r2SCAN predicts that ZrMoSi (Pnma) has a phonon energy below which half of the resistivity at 77 K lies of 21 meV.
r²SCAN+rVV10 predicts that Li6GeI8 (Fm-3m) has an electron density of states mass of 1.1 m_e, an effective density of conduction states at 300 K of 2.9e+19 per cm³, a distance to the next conduction band of 0.92 eV, a hole mass of 1.4 m_e, a hole density of states mass of 5.0 m_e and an effective density of valence states at 300 K of 2.8e+20 per cm³.
r2SCAN gives LaGaF6 (Fm-3m) (remark: has imaginary modes) an electronic permittivity of 1.98, an ionic permittivity of 4.24, a refractive index of 1.41, a birefringence of 0.000, a reflectance below the gap of 0.029 and an electronic polarisability of 8.85 Å³ per formula unit.
r²SCAN+U predicts that TlMgCrF6 (Ima2) has an electrons per atom (filled shells, Tl 6s) of 1.9, a band centre from the valence band top (filled shells, Tl 6s) of -2.58 eV, an electrons per atom (filled shells, Tl 6p) of 0.4, a band centre from the valence band top (filled shells, Tl 6p) of -3.30 eV, an electrons per atom (filled shells, Cr 3d) of 3.8 and a band centre from the valence band top (filled shells, Cr 3d) of -2.07 eV.
r²SCAN+rVV10 gives Ba2NpSe2S2 (I4/mmm) a distance to the next valence band of its spin of 0.00 eV.
r2SCAN gives Zr2Cu5Zn5 (Pmmm) a colour CIELAB (L*) of 79, a colour CIELAB (a*) of 6, a colour CIELAB (b*) of 10 and a colour CIELAB (C*) of 11.
HSE06 with spin–orbit coupling gives electrons in RhAsP (P21/c) a Seebeck coefficient at 600 K (doping 1e+18 per cm³) of -764 μV/K, a Seebeck coefficient at 600 K (doping 1e+19 per cm³) of -579 μV/K, a Seebeck coefficient at 600 K (doping 1e+20 per cm³) of -381 μV/K and a Seebeck coefficient at 600 K (doping 1e+21 per cm³) of -186 μV/K.
PBEsol gives geikielite (magnesium titanate) (uniaxial [1-100] strain of -2.4%) an energy relative to the unstrained cell of 4.756 meV/atom and a uniaxial stress, positive in tension of -6.223 GPa.
r2SCAN predicts that strontium metatantalate (Pnma) has a nearest neighbours (Ta–O) of 1.91 Å and a nearest neighbours (Sr–O) of 2.54 Å.
r2SCAN predicts that Fe4Si (I4/m) has a nearest neighbours (Fe–Fe) of 2.44 Å and a nearest neighbours (Fe–Si) of 2.44 Å.
r²SCAN+U gives LaFe2PaO8 (I-4m2) a mean electron mass of 2.70 electron masses.
r2SCAN gives amorphous AlLaSiOx (Al:La:Si = 67:26:7) (remark: a learned potential made the glass) a static dielectric constant of 11.425.
r²SCAN with spin–orbit coupling gives mobile holes (h⁺) in orthorhombic perovskite zinc metagermanate a highest power factor over relaxation time (300 K) of 19 ×10¹⁰ W/(m K² s), a highest power factor over relaxation time (600 K) of 31 ×10¹⁰ W/(m K² s) and a highest power factor over relaxation time (900 K) of 33 ×10¹⁰ W/(m K² s).
r²SCAN with spin–orbit coupling predicts that C16H14N2O2S (P-1) has a valence spin splitting of 0.00 meV, a valence spin splitting coefficient α of 0.00 eV Å, a conduction spin splitting of 0.00 meV and a conduction spin splitting coefficient α of 0.00 eV Å.
r²SCAN+rVV10 predicts that K2TcI4Cl2 (C2/m) has a mean Bader basin volume (K) of 22.9 Å³, a mean Bader basin volume (Tc) of 14.7 Å³, a mean Bader basin volume (I) of 45.9 Å³ and a mean Bader basin volume (Cl) of 31.0 Å³.
r²SCAN+rVV10 with HSE06 band edges predicts that an oxygen-on-antimony substitution in Cs3Al2Sb3 (P21/m) (Wyckoff position 2e (0.68, 0.25, 0.27), at the chemical potential limit most favorable to the defect) has a formation energy with Fermi level at valence band top (charge +1) of 0.62 eV, a formation energy with Fermi level at valence band top (charge 0) of 1.83 eV and a formation energy with Fermi level at valence band top (charge -1) of 3.52 eV.
r2SCAN predicts that Y3RhPd2 (Cmmm) has a nearest neighbours (Y–Rh) of 2.96 Å and a nearest neighbours (Y–Pd) of 2.99 Å.
r2SCAN gives Sc8PtIn3 (P63mc) a states at the Fermi level of 0.43 per eV per atom.
r2SCAN predicts that pyrochlore La2Ir2O7 has a density of 8.91 g/cm³, an energy above competing phases of 19 meV/atom, a cohesive energy of 6.01 eV/atom and a states at Fermi level of 0.40 per eV per atom.
r2SCAN gives LaRuB4 (Pbam) a plasma frequency of 2.18 eV, a rms Fermi velocity of 4.16 ×10⁵ m/s, a resistivity times mean free path of 44.3 ×10⁻¹⁶ Ω m², a lowest plasma frequency of 2.09 eV, a highest plasma frequency of 2.23 eV and a resistivity times mean free path along best axis of 40.6 ×10⁻¹⁶ Ω m².
r2SCAN gives TaNi2Pt (Cmcm) a reflectance (450 nm) of 61 %, a reflectance (550 nm) of 57 %, a reflectance (633 nm) of 57 % and a reflectance (650 nm) of 57 %.
DD-RSH-CAM predicts that Nb on Mo's site in Sc2Mo3O12 (Pbcn) (site 8d at 0.14 0.4 0.38) has a transition level above valence band (+2/+1) of 2.93 eV, a transition level below conduction band (+2/+1) of 4.46 eV, a transition level above valence band (+1/-1) of 3.00 eV and a transition level below conduction band (+1/-1) of 4.38 eV.
HSE06 gives Mg2TaIn (P4/mmm) a lowest optical phonon at the zone centre (negative if imaginary) of 127.9 cm⁻¹.
r²SCAN+rVV10 shifted to the HSE06 gap gives C14H12BBrF4O2 (P-1) a refractive index at 589 nm (at 41° from a) of 1.62, a refractive index at 589 nm (at 49° from c) of 1.77 and a refractive index at 589 nm (at 32° from b) of 1.92.